At the WC level, ordered MgSe0.5Te0.5 in P4/mmm shows a volume of the unit cell of 94.69 Å³, a number of atoms in the cell of 4 and a volume per atom of 23.67 Å³.

According to rev-vdW-DF2, TeOBr4 in I4/m has a volume of the unit cell (12 atoms) of 321.6 Å³ and a volume per atom of 26.80 Å³.

According to HSE, Rb2NaSbO4 in I-4 has a volume of the unit cell (16 atoms) of 324.7 Å³.

At the r²SCAN level, ordered SrS0.5Te0.5 in R-3m shows a volume of the unit cell (hexagonal axes) of 388.1 Å³, a number of atoms in the cell of 12 and a volume per atom of 32.34 Å³.